ScPd$_{3}$(100) (Pm$\bar{3}$m)/CaS(100) (Fm$\bar{3}$m) stack, fit 2 by r2SCAN+rVV10 -> minimum interfacial distance 2.42 Å, dipole-induced potential shift at the interface 1.54 eV
La3ZnAlS7 (P63) by r²SCAN -> peak center of the strongest Raman line 327 1/cm, strongest Raman peak area as % of total spectral area 22, scattering efficiency per unit path length and solid angle of the strongest Raman peak 330 ×10⁻⁹ per cm per sr, total Raman scattering efficiency S 1500 ×10⁻⁹ per cm per sr, average high-frequency dielectric constant ε$_{∞}$ 6.13
La$_{5}$Mo$_{2}$O$_{12}$ (C2, #5) by r2SCAN+U -> volume per atom 15.5 Å³/atom
ordered Sr$_{0.5}$Ca$_{0.5}$ZnSi (P$\bar{3}$m1, #164) by r²SCAN -> average net Bader charge per Sr atom 1.39 e, average net Bader charge per Ca atom 1.42 e, average net Bader charge per Zn atom -0.22 e, average net Bader charge per Si atom -1.18 e
HfSbSe$_{4}$ (C2/m, #12), sheet, 1L nanosheet by r2SCAN+D3(BJ) -> cleaving energy 0.32 J/m^2
LuTiGe (P4/nmm) by r²SCAN -> bulk elastic modulus 100 GPa
ordered Y$_{3}$In$_{0.25}$Al$_{1.75}$ (I4/mcm, #140) by r²SCAN (remark: metallic, and in good metals electrons carry most of the heat) -> K/μ 1.45, longitudinal speed of sound 5.17 km/s, transverse sound velocity 3.10 km/s, mean sound velocity v$_{m}$ 3.43 km/s, Θ$_{D}$ 341 K, theoretical minimum κ$_{L}$ 0.71 W m⁻¹ K⁻¹
ordered Rb$_{0.5}$K$_{0.5}$AuC$_{2}$ (P$\bar{4}$m2, #115) by DFT-LDA -> static dielectric constant κ 9.1
Ca$_{2}$LaZn$_{4}$Si$_{4}$ (Immm, #71) by r²SCAN (remark: metallic, and in good metals electrons carry most of the heat) -> K/μ 1.45, longitudinal speed of sound 5.62 km/s, transverse sound velocity 3.37 km/s, mean sound velocity v$_{m}$ 3.73 km/s, Θ$_{D}$ 409 K, theoretical minimum κ$_{L}$ 0.94 W m⁻¹ K⁻¹
AgZn$_{4}$Al$_{2}$ (R$\bar{3}$m, #166) by r²SCAN -> imaginary part of the dielectric constant due to interband transitions at 3 eV 4.5, imaginary part of the dielectric constant due to interband transitions at 5 eV 1.5
CoRh$_{3}$As$_{4}$ (Pm, #6) by r²SCAN -> spontaneous magnetization 0.11 T, electron spin polarisation at ε$_{F}$ 29 %
AuCu$_{3}$O$_{2}$ (P2, #3) by MACE-MPA-0 (machine-learned potential) -> softest optical mode frequency at q = 0 (negative if unstable) 30.42 1/cm